First-principles data

At the r2SCAN level, Ca2ZnHfS5 (Cmc2_1) (remark: without LO-TO splitting) shows a highest optical phonon frequency at Γ of 362 cm^-1.
According to r2SCAN, FeAl2B2 (P4/mbm) has a plasma frequency of 4.00 eV, a √⟨v_F²⟩ of 4.38 ×10⁵ m/s, an electrical resistivity times electron MFP of 14.5 ×10⁻¹⁶ Ω m², a ħω_p,min of 3.56 eV, a maximum plasma energy ħω_p of 4.76 eV and a resistivity × MFP along the best axis of 10.3 ×10⁻¹⁶ Ω m².
At the GAM level, FrAg2CuTe2 (C2/m) (remark: doubtful: it relaxed to a cell whose proportions differ from the given one's by over 8%) shows an enthalpy of formation of -0.32 eV atom⁻¹.
At the r²SCAN with HSE06 band edges level, magnesium replacing gallium (MgGa) in ordered Ga0.75Al0.25N (Cm) (site 2a: 0.25 0 0.58) (remark: further charges may be stable) shows a no. of unpaired e⁻ (charge 0) of 1 and a no. of unpaired e⁻ (charge -1) of 0.00.
According to r2SCAN, Ti2Ni2SnSb (I-42d) has a single-axis rms displacement u_rms (Ti, 298 K) of 0.072 Å, a single-axis rms displacement u_rms (Ni, 298 K) of 0.072 Å, a single-axis rms displacement u_rms (Sn, 298 K) of 0.068 Å and a single-axis rms displacement u_rms (Sb, 298 K) of 0.067 Å.
According to r²SCAN+rVV10, Na2InPuI6 (R3) has an electron DOS effective mass of 11 m₀, a conduction band effective density of states Nc at room temperature of 9.3e+20 cm⁻³, a CB1–CB2 separation within the CBM spin channel of 0.00 eV, a ΔE from CBM to opposite-spin CBM of 1.72 eV, an effective hole mass of 1.7 m₀ and a mh* (DOS) of 2.0 m₀.
According to r²SCAN+rVV10, K3ScS3 (C2/m) has an E_hull of 28 meV/atom, a cohesive energy Ec of 4.01 eV atom⁻¹ and a density of 2.02 g/cm^3.
According to r2SCAN, Y6Ru5Ag (Immm) has an Y 4d PDOS at EF (states/eV/Y atom) of 0.40, a Ru 4d PDOS at EF (states/eV/Ru atom) of 0.48 and an Ag 4d PDOS at EF (states/eV/Ag atom) of 0.046.
At the r2SCAN level, Sc6As2PSe3 (C2/m) shows a CIE L* of 60, a CIELAB a* of -1, a b* coordinate in CIELAB colour space of -6 and a CIE 1976 a,b chroma of 6.
At the r²SCAN+U level, Mn2Ge3O8 (C2/m) shows a Ge–O nearest-neighbor distance of 1.85 Å and a Mn–O nearest-neighbor distance of 2.10 Å.
According to r²SCAN+rVV10, SrCaMnSe3 (Cmcm) has an electron DOS effective mass of 0.64 m₀, a conduction band effective density of states Nc at room temperature of 1.3e+19 cm⁻³, a CB1–CB2 separation within the CBM spin channel of 0.32 eV, an effective hole mass of 3.4 m₀, a mh* (DOS) of 6.8 m₀ and an effective density of states in the valence band at room temperature of 4.5e+20 cm⁻³.
At the r²SCAN with HSE06 band edges level, a gallium vacancy (VGa) in SrLaGaO4 (strontium lanthanum gallate) (I4mm) shows a no. of unpaired e⁻ (charge -2) of 1 and a no. of unpaired e⁻ (charge -3) of 0.00.
According to r2SCAN, ScRhCuMg (F-43m) has a density of electronic states g(E) within roughly 0.2 eV on either side of the Fermi level of 0.603 states/eV per atom, a Fermi velocity averaged over the Fermi surface of 5.115 10⁵ m/s, a direction-averaged Drude plasma frequency of 5.746 eV and a mean ρ0 × λ over crystal directions of 8.916 10⁻¹⁶ Ω m².
According to r2SCAN, the (010) facet of LiLa3HfTiO9 (P2_1/c) has a surface formation energy of 1.21 J m-2.
At the r2SCAN level, BaPtO3 (Pm-3m) shows a density of 9.38 g/cm^3, an energy relative to competing phases of 220 meV/atom, a cohesive energy Ec of 4.77 eV atom⁻¹ and a DOS at the Fermi level of 0.58 per eV per atom.
According to r2SCAN, ZrMnC (P-62m) has a number of electrons in occupied 4d states per Zr atom of 3.1, a centroid of the occupied Zr 4d PDOS (EF = 0) of -2.85 eV, a number of electrons in occupied 3d states per Mn atom of 5.7, a centroid of the occupied Mn 3d PDOS (EF = 0) of -2.52 eV, a number of electrons in occupied 2p states per C atom of 3.5 and a centroid of the occupied C 2p PDOS (EF = 0) of -3.72 eV.
According to r²SCAN+rVV10 with HSE06 band edges, an Ag (111)/BaAu2O4 (110) Schottky contact (remark: this method failed a lab check: a barrier's change between two metals on one substrate) has an n-type SBH of 1.34 eV and a p-type SBH of 1.67 eV.
At the r2SCAN level, the (001) facet of PrCuAl3 (I4mm) (terminated by Pr over Al and, on the other side, terminated by Cu over 2 Al) shows an average surface energy of 1.53 J m-2 and a directionally averaged mean tensile surface stress f of 0.4 N/m.
At the PBEsol level, Mg3Al (Fmmm) shows an average volume per atom of 20.7 Å³/atom.
According to HSE06, Ba6Y2Fe4O15 (P2/c) has a theoretical energy gap of 4.07 eV.
According to r2SCAN, a neutral Mo vacancy in W7Mo (Im-3m) (Mo-rich) has a formation energy of the unrelaxed defect of 3.61 eV and a change in total magnetization of 0.0 Bohr magnetons.
According to r2SCAN, KCoIrSe3 (P2_1/m) has a net magnetization of 0.00 Bohr magnetons per atom.
At the r²SCAN+rVV10 level, ordered K2Te1.5S1.5 (P1) shows an average volume per atom of 30.9 Å³/atom.
According to r²SCAN+rVV10, AgYTe2 (001) with a KI (100) overlayer has an interfacial work of separation of 0.338 J m-2, a shortest interatomic distance across the interface of 3.23 Å and a dipole-induced potential shift at the interface of -0.800 eV.
At the r²SCAN+rVV10 with HSE06 band edges level, a selenium vacancy (VSe) in ordered W0.5Mo0.5TeSe (P-6m2) (remark: further charges may be stable) shows a luminescence band width at room temperature for capture of a hole by the defect with charge -1 of 0.19 eV.
At the r²SCAN+rVV10 shifted to the HSE06 gap level, CsPb2NpCl8 (P-1) shows a refractive index n at 24° from [010] (λ = 589 nm) of 1.85, a refractive index at 589 nm at 16° to the c axis of 1.92 and a refractive index at 589 nm in a direction 25° from the a axis of 1.96.
According to PBEsol, Sc2AsTe (R-3m) has a lowest Γ-point phonon frequency excluding acoustic modes (imaginary reported as negative) of 128.1 cm^-1.
According to r2SCAN, Pt4Au (Immm) has a mean atoms-in-molecules (AIM) basin volume for Pt of 15.7 Å^3 and a mean atoms-in-molecules (AIM) basin volume for Au of 15.7 Å^3.
According to r2SCAN, Y3NiSn7 (Amm2) has an imaginary part of the dielectric constant due to interband transitions at 3 eV of 16 and an imaginary part of the dielectric constant due to interband transitions at 5 eV of 6.9.
At the HSE06 level, a copper vacancy (VCu) in Cu2CdSiTe2Se2 (Fmm2) shows an ε(0/-) − Ev of 0.04 eV and an Ec − ε(0/-) of 1.14 eV.
According to r²SCAN+U, ZnNiAs2O7 (P2_1/c) has an E_hull of 21 meV/atom and a density of 4.82 g/cm^3.
At the HSE06+SOC level, p-type transport in ordered CdSnSb1.5As0.5 (C2) shows a peak relaxation-time-normalized power factor at room temperature of 4.0 ×10¹⁰ W/(m K² s), a peak relaxation-time-normalized power factor at 600 K of 14 ×10¹⁰ W/(m K² s) and a peak relaxation-time-normalized power factor at 900 K of 29 ×10¹⁰ W/(m K² s).